Task: estimate the PBE+U result for Li6CuCrF12 (R-3).
Answer: volume of the conventional unit cell (hexagonal axes) 640.2 Å³ and number of atoms in the cell 60

Task: estimate the SevenNet-l3i5 (machine-learned potential) result for Cs₂FBr (Fm3̄m, No. 225).
Answer: unit-cell volume 564.5 Å³, number of atoms in the cell 16 and volume per atom 35.28 Å³

Q: What does DFT-PBEsol give for ordered Ga₀.₅Al₀.₅N (P3m1, No. 156)?
A: The volume of the conventional unit cell (4 atoms) is 43.77 Å³.

Q: What does PET-OMat-S (machine-learned potential) give for HgLaScCd (F4̄3m, No. 216)?
A: The cell volume V (Z = 4) is 424.9 Å³ and the volume per atom is 26.56 Å³.

Q: What does DFT-PBEsol give for Y3Ni7Be2 (R-3m)?
A: The cell volume V (hexagonal axes, Z = 3) is 480.6 Å³.

Q: What does DFT (LDA) give for Mn2Ir4HgGe (R-3m)?
A: The cell volume V (hexagonal axes, 24 atoms) is 337.6 Å³.

Q: What does DFT-r2SCAN give for MgTa₂S₄ (Pnnm, No. 58)?
A: The volume of the conventional unit cell (Z = 2) is 250.6 Å³ and the volume per atom is 17.90 Å³.

Q: What does SevenNet-l3i5 (machine-learned potential) give for Ba₂ScHfO₆ (Fm3̄m, No. 225)?
A: The unit-cell volume is 597.1 Å³ and the number of atoms in the cell is 40.

Task: estimate the MACE-MPA-0 (machine-learned potential) result for Ta₅VAg₂ (P4̄m2, No. 115).
Answer: unit cell volume 138.5 Å³ and number of formula units Z 1

Q: What does DFT-r2SCAN give for ordered Hf₂.₇₅Ti₀.₂₅N₄ (Pm, No. 6)?
A: The unit-cell volume (28 atoms) is 333.7 Å³.

Task: estimate the DFT-r2SCAN result for PdSn4 (Ccce).
Answer: volume of the conventional unit cell 483.6 Å³ and number of atoms in the cell 20

Task: estimate the r2SCAN+rVV10 result for AcTeCl (Pnma, No. 62).
Answer: volume of the conventional unit cell 368.4 Å³ and number of atoms in the cell 12

Q: What does DFT-r2SCAN give for TiRhBe2 (Fm-3m)?
A: The conventional cell volume is 180.8 Å³ and the number of atoms in the cell is 16.

Q: What does DFT-r2SCAN give for Ta₂NbN₃ (P6̄2m, No. 189)?
A: The conventional cell volume (6 atoms) is 64.80 Å³.

Q: What does PBE+D3(BJ) give for InB₅N₆ (P6̄m2, No. 187)?
A: The conventional cell volume is 135.3 Å³, the number of atoms in the cell is 12 and the volume per atom is 11.27 Å³.

Q: What does DFT-r2SCAN give for Na₂SrAs₂ (I4/mmm, No. 139)?
A: The volume of the conventional unit cell is 254.2 Å³ and the number of formula units Z is 2.

Task: estimate the DFT-PBEsol result for Cd₃PAs (Cmme, No. 67).
Answer: unit-cell volume 486.3 Å³ and number of atoms in the cell 20

Q: What does r2SCAN+D4 give for RbNaCdTe₂ (I4̄m2, No. 119)?
A: The conventional cell volume (10 atoms) is 346.2 Å³.

Task: estimate the PW91 result for MgLu₂Al (Fm3̄m, No. 225).
Answer: unit cell volume (Z = 4) 370.5 Å³ and volume per atom 23.16 Å³

Q: What does DFT-PBEsol give for PbMgSe₂ (R3̄m, No. 166)?
A: The cell volume V (hexagonal axes) is 292.1 Å³, the number of formula units Z is 3 and the volume per atom is 24.34 Å³.

Task: estimate the r2SCAN+D3(BJ)-ATM result for Li₃TaO₄ (C2/m, No. 12).
Answer: unit cell volume 147.0 Å³ and number of formula units Z 2

Q: What does PBE+D3 give for α-BeSO₄?
A: The volume of the conventional unit cell (12 atoms) is 139.8 Å³ and the volume per atom is 11.65 Å³.

Q: What does DFT-PBEsol give for ordered Zr₀.₅Ti₀.₅O₂ (Cmmm, No. 65)?
A: The conventional cell volume (12 atoms) is 138.0 Å³.

Task: estimate the vdW-DF2 result for CoPd₂Al₃ (P3̄m1, No. 164).
Answer: volume of the unit cell (6 atoms) 86.51 Å³